Calculations on tetragonal Ni2Co5Mn (I4/mmm) with MS-B86bl (remark: another spin order may be lower) yield a magnetic moment of 13.50 μB/formula unit.

With r²SCAN+D4, we obtain for C15 Co2Nb a total magnetic moment of 3.32 μB/formula unit.

Calculations on cubic VHfF6 (Fm-3m) with hybrid DFT (HSE06) yield a net moment of 0.00 μB/formula unit.

Calculations on orthorhombic PdBaS2 (Cmcm) with HSE06+D3 yield a net moment of 0.00 μB/formula unit.

With r²SCAN+rVV10, we obtain for monoclinic TlBiP2O8 (Pm) a total spin moment of 0.00 μB/formula unit.

With BEEF-vdW, we obtain for Gd2O3 (P63/mmc) (remark: another spin order may be lower) a magnetic moment per formula unit of 14.0 μB.

Calculations on AgAu2Fe4 (Cmmm) with DFT (r2SCAN) (remark: another spin order may be lower) yield a total magnetic moment of 11.37 μB/formula unit.

With DFT (r2SCAN), we obtain for 211 MAX phase AlHf2C a total magnetic moment of 0.00 μB/formula unit.